First-principles data

According to r²SCAN, Sc2Co3Si (space group P63/mmc) has a unit cell volume (12 atoms) of 166.1 Å³.
According to GGA-PBE, zinc-blende GaP (space group F-43m) has a unit cell volume of 170.4 Å³ and a number of atoms in the cell of 8.
According to r2SCAN+rVV10, RbAlS2 (space group I4/mcm) has a unit cell volume (16 atoms) of 389.6 Å³ and a volume per atom of 24.35 Å³.
At the r²SCAN level, KLaRuO4 (space group I4mm) shows a unit cell volume of 189.2 Å³, a number of formula units Z of 2 and a volume per atom of 13.51 Å³.